Compound & Space group & Theory & Result \\
\hline
Nb$_3$Si$_2$ (niobium silicide) & P4/mbm & SG4 & unit cell volume (Z = 2) 155.7 Å³; volume per atom 15.57 Å³ \\
TaO$_2$ (tantalum oxide) & I4$_1$/amd & r²SCAN & cell volume V 140.8 Å³; number of formula units Z 4; volume per atom 11.74 Å³ \\
Zr$_3$GeO$_8$ & I-42m & PET-OMat-S (machine-learned potential) & unit cell volume 269.8 Å³; number of atoms in the cell 24 \\
B$_3$Se$_2$S$_3$I$_4$ & P2/m & r²SCAN+rVV10 & cell volume V (Z = 4) 1471 Å³ \\